DFT results

Holes in ScAgSrS3 (P2_1/m, #11) was studied in r2SCAN + spin-orbit coupling (remark: The undoped crystal's own electrons and holes change the coefficient by 10 μV/K or more up to 10¹⁸ per cm³ at 900 K, and the second set's often at heavier doping and lower temperature too. Those values hang on the gap, and on giving electrons and holes the same relaxation time. r2SCAN usually makes a gap too narrow. HSE06 gives these bands a gap of 1.61 eV), where its Seebeck coefficient at room temperature and a carrier concentration of 1e+18 cm⁻³ equals 524 μV/K, its Seebeck coefficient at room temperature and a carrier concentration of 1e+19 cm⁻³ equals 328 μV/K, its Seebeck coefficient at room temperature and a carrier concentration of 1e+20 cm⁻³ equals 152 μV/K and its Seebeck coefficient at room temperature and a carrier concentration of 1e+21 cm⁻³ equals 28 μV/K.